r2SCAN+rVV10 gives La4CSeS2 (P2/m) an electric field gradient V_zz at C of 0.16 ×10²¹ V/m², an electric field gradient asymmetry η at the carbon nucleus of 0.94, an electric field gradient V_zz at Se of -1.04 ×10²¹ V/m² and an electric field gradient asymmetry η at the selenium nucleus of 0.18.